Computed values

formula; symmetry; theory; result
ReRu4B5; Amm2; r²SCAN; net magnetic moment 0.00 μB/formula unit
Cu2Mn4WTe8; P-42m, No. 111; r²SCAN+rVV10; net moment per formula unit 0.00 μB